Simulation summary

Calculations on the nickel germanide Ni$_{5}$Ge$_{3}$ (C2/c) with r2SCAN meta-GGA yield a C$_{V}$ at 50 K of 49.6 J/(mol K), a C$_{V}$ at 100 K of 119.2 J/(mol K), a C$_{V}$ at 200 K of 171.2 J/(mol K), a C$_{V}$ at 298 K of 185.6 J/(mol K), a C$_{V}$ at 600 K of 196.0 J/(mol K) and a C$_{V}$ at 1000 K of 198.4 J/(mol K).

With PBEsol+DMFT, we obtain for a (001) film of Sc2TaNbGe2 (about 15 Å thick, with Zr for the outermost Sc) a γ$_{el}$ of 13.350 mJ/(mol K²).